Ta2MoCo [No. 123] | r2SCAN meta-GGA | energy above the ground-state hull: 30 meV/atom | cohesive energy: 6.74 eV atom⁻¹ | DOS at EF: 0.54 per eV per atom | unenhanced Sommerfeld coefficient γ: 5.08 mJ/(mol K²) | crystallographic density Dx: 13.73 g/cm3 | formation energy per atom including spin-orbit coupling: -0.180 eV atom⁻¹
TlCrMo2O8 [No. 62] | r2SCAN+U | heat capacity at 50 K and constant volume: 59 J/(mol K) | heat capacity at 100 K and constant volume: 116 J/(mol K) | heat capacity at 200 K and constant volume: 187 J/(mol K) | heat capacity at 298 K and constant volume: 224 J/(mol K) | heat capacity at 600 K and constant volume: 272 J/(mol K) | heat capacity at 1000 K and constant volume: 288 J/(mol K)
MgZrPt6 [No. 123] | r2SCAN meta-GGA | energy above the ground-state hull: 0.0 meV/atom | cohesive energy: 6.09 eV atom⁻¹ | DOS at EF: 0.68 per eV per atom | unenhanced Sommerfeld coefficient γ: 12.88 mJ/(mol K²) | crystallographic density Dx: 17.01 g/cm3 | formation energy per atom including spin-orbit coupling: -0.875 eV atom⁻¹
CsLaCdS3 [No. 63] | a learned potential, harmonic, on a structure that the potential relaxed and DFT didn't | ω_upper/ω_lower of the lowest phonon gap (MLIP, 1 if none): 1.21 | zero-point vibrational energy (ZPVE) from a machine-learning interatomic potential: 28.8 meV/atom | MLIP vibrational entropy S_vib at 298 K: 229.8 J/(mol K)
HoNi4B [No. 191] | r2SCAN meta-GGA | energy above the ground-state hull: 0.0 meV/atom | DOS at EF: 0.37 per eV per atom | unenhanced Sommerfeld coefficient γ: 5.22 mJ/(mol K²) | crystallographic density Dx: 9.47 g/cm3
PbCrO3 [Pm-3m] | r2SCAN+U | energy above the ground-state hull: 137 meV/atom | DOS at EF: 0.51 per eV per atom | unenhanced Sommerfeld coefficient γ: 6.05 mJ/(mol K²) | crystallographic density Dx: 8.91 g/cm3 | formation energy per atom including spin-orbit coupling: -1.635 eV atom⁻¹
LiRhCd2 [No. 225] | r2SCAN meta-GGA | energy above the ground-state hull: 0.0 meV/atom | cohesive energy: 2.58 eV atom⁻¹ | DOS at EF: 0.33 per eV per atom | unenhanced Sommerfeld coefficient γ: 3.12 mJ/(mol K²) | crystallographic density Dx: 8.41 g/cm3
CaPd2SiAs [I4mm] | PBEsol+DMFT | linear specific heat coefficient γ: 4.715 mJ/(mol K²)